Q: What does r²SCAN+rVV10 give for CdPSe3/PtSSe bilayer?
A: The interlayer adhesion energy is 13.7 meV Å⁻², the interlayer distance d is 3.53 angstrom and the interfacial dipole step ΔV is -0.0969 eV.

Task: estimate the hybrid DFT (HSE06) result for Na2AgICl6 in P1, no. 1.
Answer: calculated smallest direct band-gap energy E_g,dir 1.82 eV, calculated band gap including spin-orbit coupling 1.73 eV and calculated smallest direct gap including spin–orbit coupling (SOC) 1.75 eV

Q: What does DFT (r2SCAN) give for K2NaLaF6 in I4/m, no. 87 (under biaxial strain of -0.75% in the (001) plane)?
A: The volume is 17.3 Å³/atom.

Q: What does PET-OMAD-S+D3(BJ) (machine-learned potential) give for HfSeH2 in R-3m, no. 166?
A: The lowest optical phonon frequency at Γ (imaginary shown as negative) is 54.95 cm-1.

Q: What does r²SCAN+rVV10 give for Rb6Au3IBr2 in C2/m, no. 12?
A: The 4p orbital population per Rb atom (occupied states) is 6.0, the VBM-referenced center of mass of the occupied Rb 4p partial DOS is -9.81 eV, the 5d orbital population per Au atom (occupied states) is 10, the VBM-referenced center of mass of the occupied Au 5d partial DOS is -1.07 eV, the 5p orbital population per I atom (occupied states) is 5.7 and the VBM-referenced center of mass of the occupied I 5p partial DOS is -1.00 eV.

Q: What does r²SCAN+SOC give for La3Au3Bi4 in I-43d, no. 220 (remark: The undoped crystal's own electrons and holes change the coefficient by 10 μV/K or more up to 10¹⁸ per cm³ at 300 K, up to 10²⁰ at 600 K and up to 10²⁰ at 900 K, and the second set's often at heavier doping and lower temperature too. Those values, of which some even have their sign reversed, hang on the gap, and on giving electrons and holes the same relaxation time. r2SCAN usually makes a gap too narrow. HSE06 gives these bands a gap of 0.49 eV)?
A: The undoped electrical conductivity over relaxation time at 300 K is 0.0055 ×10¹⁸ per Ω m s, the undoped electrical conductivity over relaxation time at 600 K is 0.47 ×10¹⁸ per Ω m s and the undoped electrical conductivity over relaxation time at 900 K is 2.3 ×10¹⁸ per Ω m s.

Task: estimate the DFT (r2SCAN) result for L12 VPt3 (absolute temperature 600 K) (remark: metallic, and in good metals electrons carry most of the heat; by PBEsol, their part is 46 W/(m K) at 300 K; the lattice part leaves out scattering by electrons, so may be too high).
Answer: lattice thermal conductivity 3.0 W/m·K, lattice contribution to thermal conductivity in the isotopically pure limit 3.0 W/m·K, lattice thermal conductivity κ_L for 100 nm grains 2.5 W/m·K, lattice thermal diffusivity 1.1 mm²/s, C_V 2.77 MJ/(m³ K) and anharmonic phonon linewidth as a percentage of phonon frequency (weighted by heat capacity) 2.8

Q: What does DFT (r2SCAN) give for C14 Laves phase TiFe2 in P63/mmc?
A: The C11 is 278 GPa, the C12 is 87.4 GPa, the C13 is 74.8 GPa, the C33 is 286 GPa and the C44 is 71.3 GPa.

Q: What does DFT (LDA) give for LaTiNO2 in Pmma (remark: doubtful: it includes the strain energy of another functional's geometry)?
A: The formation energy from the elements is -3.02 eV per atom.

Q: What does r²SCAN+rVV10 give for GaBr3 in P21/c, no. 14?
A: The closest Ga–Br contact distance is 2.27 angstrom.

Task: estimate the DFT (r2SCAN) result for Sc3C2 in C2/m, no. 12 (remark: the magnetic order is undecided).
Answer: net magnetization 0.20 μ_B/atom

Q: What does r²SCAN+rVV10 give for LaCuTe2 in P2/m?
A: The lowest antisite pair formation energy is 1.43 eV.